Computed values

crystal & space group & method & result \\
\hline
Ti2CuIn & I4/mmm & PBEsol & lowest optical phonon at the zone centre (negative if imaginary) 129.2 cm⁻¹ \\
NaCoF3 & Pnma & r²SCAN+U & density 3.94 g/cm³; energy above competing phases -6 meV/atom \\
SrPd$_{9}$P$_{5}$ & P6$_{3}$/mmc, no. 194 & r2SCAN & formation energy -0.59 eV/atom \\
CaZrIr$_{4}$ & F-43m, no. 216 & PBE & volume 17.5 Å³/atom \\